Cd4HgS3Te2 (#8)
functional: DFT (PBEsol)
remark: without LO-TO splitting
highest optical phonon frequency at Γ: 278 1/cm

YbNiC2 (#38)
functional: DFT (PBEsol)
shear modulus: 96 GPa
modulus of elasticity in tension: 237 GPa

IrZnIn (#62)
functional: r2SCAN meta-GGA
theoretical bandgap: 0.0 eV

RbFeRuCl6 (#5)
functional: r2SCAN+U+rVV10
convex hull distance ΔE_hull: 45 meV/atom
ρ: 3.04 g/cm^3